Simulation summary

compound & space group & system & functional & result \\
\hline
Ag2VO2(AsO4) & P-1 & interstitial O & r²SCAN with HSE06 band edges & trap level Et − Ev (0/−) 1.56 eV; trap depth Ec − Et (0/−) 1.35 eV; trap level Et − Ev (−/2−) 1.82 eV; trap depth Ec − Et (−/2−) 1.08 eV \\
CClLa₂ & R-3m & - & r2SCAN & energy width ΔE of the hyperbolic window 0.57 eV; average interband contribution to Im(ε) in the 800–2500 nm range 4.6 \\
LaS₂ScSe & Pnma & - & HSE06 & mean atomic volume 24.0 Å³/atom \\
AgNpO₈Pb₂ & C2/m & - & r2SCAN & D(EF) with spin-orbit interaction 0.10 per eV per atom \\